Task: estimate the DFT-PBEsol result for Ga3Al2N4As (space group R3m).
Answer: unit cell volume (hexagonal axes) 398.7 Å³ and number of formula units Z 3

Task: estimate the DFT-r2SCAN result for Mo3B (space group P422).
Answer: unit cell volume (12 atoms) 158.8 Å³

Task: estimate the DFT-PBEsol result for Ba2BiAsO6 (space group Fm-3m).
Answer: unit cell volume (40 atoms) 574.7 Å³

Task: estimate the PET-OMAD-S (machine-learned potential) result for IrCuAl2 (space group Cmme).
Answer: unit cell volume (Z = 4) 211.7 Å³

Q: What does DFT-r2SCAN give for Sr3Rh7B2 (space group R-3m)?
A: The unit cell volume (hexagonal axes, 36 atoms) is 594.7 Å³ and the volume per atom is 16.52 Å³.

Task: estimate the HSE12s result for Fe10CoPd (space group C2/m).
Answer: unit cell volume 331.9 Å³, number of atoms in the cell 24 and volume per atom 13.83 Å³

Task: estimate the rVV10 result for Na2ZrCl6 (space group R-3).
Answer: unit cell volume (hexagonal axes) 690.7 Å³ and number of formula units Z 3

Q: What does DFT-r2SCAN give for NiCuAl2 (space group Fm-3m)?
A: The unit cell volume is 196.1 Å³ and the number of atoms in the cell is 16.

Q: What does SevenNet-l3i5+D3(BJ) (machine-learned potential) give for Ba3B2As4 (space group P212121)?
A: The unit cell volume is 1102 Å³, the number of formula units Z is 4 and the volume per atom is 30.61 Å³.

Q: What does r2SCAN+rVV10 give for SeS2 (space group C2)?
A: The unit cell volume is 152.2 Å³, the number of atoms in the cell is 6 and the volume per atom is 25.37 Å³.

Task: estimate the DFT-r2SCAN result for Al2Nb4MoW5 (space group Cm).
Answer: unit cell volume 392.4 Å³ and number of formula units Z 2

Q: What does MACE-MPA-0 (machine-learned potential) give for SnPb7Si4 (space group P1)?
A: The unit cell volume is 375.0 Å³ and the number of formula units Z is 1.

Task: estimate the DFT-r2SCAN result for Zr3SnO8 (space group P-43m).
Answer: unit cell volume 134.9 Å³ and number of atoms in the cell 12

Q: What does PBE+D3 give for perovskite MgGeO3?
A: The unit cell volume is 192.2 Å³, the number of atoms in the cell is 20 and the volume per atom is 9.612 Å³.

Task: estimate the PW91 result for willemite-II Si3N4 (space group I-43d).
Answer: unit cell volume (Z = 4) 273.2 Å³

Q: What does DFT-r2SCAN give for K3Na(SeO3)2 (space group P-3m1)?
A: The unit cell volume is 209.8 Å³, the number of formula units Z is 1 and the volume per atom is 17.48 Å³.